Calculated properties

* SnSr2O4 (space group Cmce): r2SCANh total spin moment per formula unit 0.00 μB
* IrCsHBr6 (space group P1): r2SCAN+rVV10 total spin moment per formula unit 0.00 μB
* Co7Mo3W2Ta (space group R3m): v2-sregTM (remark: another spin order may be lower) total spin moment per formula unit 2.78 μB
* NbCoO3 (space group R-3): rVV10+U total spin moment per formula unit 0.00 μB
* TiCaO3 (space group P63/mmc): DFT-r2SCAN total spin moment per formula unit 0.00 μB
* AgTlSe (space group Pnma): HSEsol total spin moment per formula unit 0.00 μB
* AgZnGaTe3 (space group C2221): DFT-HSE06 total spin moment per formula unit 0.00 μB
* Rh2SrB2 (space group Fddd): DFT-PBEsol total spin moment per formula unit 0.00 μB
* LiS4 (space group C2): DFT-r2SCAN total spin moment per formula unit 0.00 μB
* BaCu5As3 (space group Cmcm): DFT-r2SCAN total spin moment per formula unit 0.00 μB
* Fe2Co5Pd3 (space group P3m1): DFT (LDA) (remark: another spin order may be lower) total spin moment per formula unit 13.38 μB
* Nb5S2 (space group I4/mmm): r2SCAN+D4 total spin moment per formula unit 0.00 μB
* KFeO3 (space group Pm-3m): DFT-HSE06 total spin moment per formula unit 4.65 μB
* PbCuOSe (space group P4/nmm): DFT-r2SCAN total spin moment per formula unit 0.00 μB
* Ca3Sr8 (space group C2/m): DFT-r2SCAN total spin moment per formula unit 1.86 μB
* PaO5I (space group Pna21): DFT-r2SCAN total spin moment per formula unit 0.00 μB